First-principles data

Q: What does GGA-PBEsol give for HfZrMn₃Ge₄ (space group Fmm2, orthorhombic)?
A: The unit cell volume (36 atoms) is 536.4 Å³.

Q: What does GGA-PBEsol give for K₂PuCl₆ (space group P3̄m1, trigonal)?
A: The unit cell volume (9 atoms) is 256.7 Å³ and the volume per atom is 28.52 Å³.

Task: estimate the r2SCAN+D3(BJ)-ATM result for Ca₆IrAg₅ (space group Cmmm, orthorhombic).
Answer: conventional cell volume 561.9 Å³ and number of atoms in the cell 24

Task: estimate the GGA-PBEsol result for ordered Si₁.₅Ge₀.₅C (space group Imm2, orthorhombic).
Answer: volume of the conventional unit cell 156.3 Å³, number of atoms in the cell 12 and volume per atom 13.03 Å³

Q: What does PET-OMat-S (machine-learned potential) give for V2MnFeRu4 (space group I4/mmm)?
A: The unit cell volume is 214.1 Å³ and the number of formula units Z is 2.

Q: What does r²SCAN give for In5N2AsSb2 (space group R3m)?
A: The unit cell volume (hexagonal axes, Z = 3) is 754.4 Å³.

Q: What does LDA give for CuAlS₂ (copper aluminum sulfide) (space group P3m1, trigonal)?
A: The conventional cell volume is 71.31 Å³ and the number of formula units Z is 1.

Task: estimate the GGA-PBE result for In3Ga3Al2P8 (space group C2).
Answer: cell volume V 728.8 Å³, number of atoms in the cell 32 and volume per atom 22.78 Å³

Q: What does SevenNet-l3i5 (machine-learned potential) give for RuCo₂Ni₂Si₁₀ (space group R3m, rhombohedral)?
A: The volume of the conventional unit cell (hexagonal axes, Z = 3) is 602.5 Å³.

Task: estimate the vdW-DF-cx result for OsSnSe (space group Pmn2₁, orthorhombic).
Answer: conventional cell volume (Z = 2) 120.6 Å³

Q: What does r2SCAN+rVV10 give for Cu19Sn20I (space group P3m1)?
A: The cell volume is 1543 Å³, the number of formula units Z is 2 and the volume per atom is 19.29 Å³.

Task: estimate the r²SCAN result for Sr2Pd3O8 (space group C2/m).
Answer: cell volume V 358.5 Å³, number of atoms in the cell 26 and volume per atom 13.79 Å³

Task: estimate the vdW-DF-cx result for HfN (hafnium mononitride) (space group P6₃/mmc, hexagonal).
Answer: unit cell volume (Z = 2) 45.72 Å³

Q: What does AM05 give for ordered In₀.₄Al₀.₆P₀.₄Sb₀.₆ (space group R3m, rhombohedral)?
A: The unit cell volume (hexagonal axes, 30 atoms) is 832.7 Å³ and the volume per atom is 27.76 Å³.

Task: estimate the GFN1-xTB (tight binding) result for ordered In₀.₂₅Al₀.₇₅P (space group P3m1, trigonal).
Answer: unit cell volume 181.9 Å³, number of atoms in the cell 8 and volume per atom 22.74 Å³

Q: What does r²SCAN give for La₂ScAlO₆ (space group R3̄, rhombohedral)?
A: The conventional cell volume (hexagonal axes, Z = 3) is 362.3 Å³.